Calculated properties

With DFT-r2SCAN, we obtain for Sn3Tl2Sr (Cmmm, no. 65) a density of 7.97 g cm⁻³, an E_compound − E_competing phases of 137 meV per atom, a cohesive energy of the solid of 2.79 eV/atom and a density of states at the Fermi energy of 0.53 per eV per atom.

With DFT-r2SCAN, we obtain for InSn3 (I4/mmm) a density of 7.226 g cm⁻³, a mean nearest-neighbor separation of 3.310 Å, a cell parameter a of 4.983 Å, a unit cell dimension c of 8.716 Å, a mean nearest-neighbour (NN) distance of indium for a coordination number of 12 of 3.381 Å and a mean nearest-neighbour (NN) distance of tin for a coordination number of 12 of 3.381 Å.

With DFT-r2SCAN, we obtain for Al4Sr3Ge4 (Immm, no. 71) a density of 4.24 g cm⁻³, an E_compound − E_competing phases of 115 meV per atom, a cohesive energy of the solid of 3.62 eV/atom and a density of states at the Fermi energy of 0.37 per eV per atom.

Calculations on Au2ThAs2 (P-3m1, no. 164) with DFT-r2SCAN yield a density of 11.31 g cm⁻³, an E_compound − E_competing phases of 72 meV per atom, a cohesive energy of the solid of 4.38 eV/atom and a density of states at the Fermi energy of 0.01 per eV per atom.

Calculations on Y3ScIn4 (Im-3m) with DFT-PBE yield a density of 6.21 g cm⁻³, an E_compound − E_competing phases of 23 meV per atom, a cohesive energy of the solid of 3.71 eV/atom and a density of states at the Fermi energy of 0.54 per eV per atom.

Measurements on MnI2 (CdI2 type, P-3m1) find a density of 5.01 g/cm³ (from X-ray lattice parameters, X-ray diffraction). Calculations on MnI2 (Ibam) with r²SCAN+U+rVV10 yield a density of 4.30 g cm⁻³.

In the lab, AlLi3N2 (cubic, Ia-3) shows a density of 2.33 g/cm³ (experimental). With DFT-r2SCAN, we obtain for AlLi3N2 (Ibam, no. 72) a density of 2.27 g cm⁻³, an E_compound − E_competing phases of 51 meV per atom and a cohesive energy of the solid of 3.93 eV/atom.

As measured, unstrained TaKO3 (cubic perovskite, Pm-3m) has a density of 7.012 g/cm³. With DFT-r2SCAN, we obtain for perovskite TaKO3 (+1% biaxial strain parallel to (001)) a density of 6.863 g cm⁻³, a mean nearest-neighbor separation of 2.170 Å, a shortest center-to-vertex distance in the O coordination polyhedron of 1.991 Å, a maximum first-shell bond length around oxygen of 2.018 Å and a lattice strain perpendicular to the (001) planes of -0.355 %.

With DFT-r2SCAN, we obtain for CuLaSb2 (P4/nmm, no. 129) (NSP calculation) a density of 7.37 g cm⁻³, a cohesive energy of the solid of 4.06 eV/atom and a density of states at the Fermi energy of 0.367 per eV per atom.

Calculations on Ag3K3F13 (P1, no. 1) with r²SCAN+rVV10 yield a density of 3.87 g cm⁻³, an E_compound − E_competing phases of 33 meV per atom and a cohesive energy of the solid of 3.08 eV/atom.

Calculations on PtPaSi (I41md, no. 109) with DFT-r2SCAN yield a density of 12.70 g cm⁻³, an E_compound − E_competing phases of 22 meV per atom, a cohesive energy of the solid of 6.61 eV/atom and a density of states at the Fermi energy of 1.02 per eV per atom.

With rev-vdW-DF2, we obtain for TaTiSe4 (P-3m1, no. 164) a density of 6.971 g cm⁻³, a mean nearest-neighbor separation of 2.580 Å, a cell parameter a of 3.495 Å, a unit cell dimension c of 12.27 Å and an average distance from the Se site to its 3 nearest neighbors of 2.580 Å.